Computed values

- Hf4MgO9 (#12): r2SCAN unit cell volume 648.5 Å³, number of formula units Z 4
- WMn5Te8 (#5): r2SCAN+rVV10 unit cell volume (Z = 2) 885.4 Å³, volume per atom 31.62 Å³
- Al4CdSb4Se (#160): HSE06 unit cell volume (hexagonal axes) 878.1 Å³, number of formula units Z 3, volume per atom 29.27 Å³
- Ga2Li5C12 (#164): r2SCAN+rVV10 unit cell volume 579.7 Å³, number of formula units Z 3
- Ti2Sc2Si2H (#139): r2SCAN+rVV10 unit cell volume 217.4 Å³, number of formula units Z 2, volume per atom 15.53 Å³
- Mg4GeSiO8 (#156): r2SCAN unit cell volume 149.9 Å³, number of formula units Z 1, volume per atom 10.70 Å³
- SnS2 (#227): r2SCAN+D3(BJ) unit cell volume (48 atoms) 1108 Å³
- Na2KBAs2 (#139): r2SCAN+rVV10 unit cell volume (12 atoms) 328.7 Å³
- Mo3VP4 (#25): PBE unit cell volume (8 atoms) 114.1 Å³
- In3La (#221): PBEsol unit cell volume 103.8 Å³, number of atoms in the cell 4
- BaCF (#12): PET-MAD-S 1.6 (machine-learned potential) unit cell volume (Z = 4) 258.2 Å³
- TiNbCN (#156): PBE unit cell volume 43.18 Å³, number of formula units Z 1
- Pb2GeSn (#156): AM05 unit cell volume (8 atoms) 282.0 Å³
- Zn3BN3 (#161): r2SCAN unit cell volume (hexagonal axes) 466.2 Å³, number of atoms in the cell 42
- MnFePdNi9 (P4mm): PET-OMat-S (machine-learned potential) unit cell volume 137.1 Å³, number of formula units Z 1
- C20H4F10O6 (#14): r2SCAN+rVV10 unit cell volume (80 atoms) 932.0 Å³
- WFeSi (F-43m): r2SCAN unit cell volume 167.4 Å³, number of formula units Z 4
- Ta (#225): PBE unit cell volume 75.16 Å³, number of atoms in the cell 4
- Co8N (#225): PBEsol unit cell volume 356.6 Å³, number of atoms in the cell 36
- Zn4Li4AsP3 (#215): LDA unit cell volume (12 atoms) 180.1 Å³
- RuGaSr2O6 (#87): r2SCAN unit cell volume (20 atoms) 237.0 Å³
- SnGe2N4 (#11): PBE unit cell volume (Z = 2) 198.7 Å³
- SnAgLi2 (#216): MACE-MPA-0 (machine-learned potential) unit cell volume (Z = 4) 284.7 Å³
- PtMg7Ca24O32 (#69): r2SCAN unit cell volume 3274 Å³, number of atoms in the cell 256
- CdTiCl6 (R-3m): rev-vdW-DF2 unit cell volume (hexagonal axes, Z = 3) 752.9 Å³, volume per atom 31.37 Å³
- Pt4SnGe (C2/c): r2SCAN unit cell volume 421.2 Å³, number of formula units Z 4
- HfMnIrRh (F-43m): LDA unit cell volume (Z = 4) 239.0 Å³
- NbNO (#109): PET-MAD-S 1.6+D3(BJ) (machine-learned potential) unit cell volume (Z = 4) 155.3 Å³
- Zn2Sn2MgO5 (#160): SevenNet-l3i5 (machine-learned potential) unit cell volume (hexagonal axes) 443.5 Å³, number of atoms in the cell 30, volume per atom 14.78 Å³
- tetragonal NbYO4 (#88): MACE-MPA-0+D3(BJ) (machine-learned potential) unit cell volume 304.6 Å³, number of formula units Z 4
- Al3GaN4 (#8): r2SCAN unit cell volume (16 atoms) 170.4 Å³
- AuPd2Mo (#166): r2SCAN unit cell volume (hexagonal axes) 187.9 Å³, number of atoms in the cell 12